1. C15 ZrFe₂ [#227]: r2SCAN total spin moment 3.56 μB per formula unit
2. Ca₂FePdH₆ [#12]: r2SCAN magnetic moment per formula unit 0.00 μB
3. rhombohedral LaFeO3 [R-3c]: HSE06 net magnetisation per formula unit 0.00 μ_B
4. rutile FeF₂ [#136]: r2SCAN total spin moment per formula unit 0.00 μB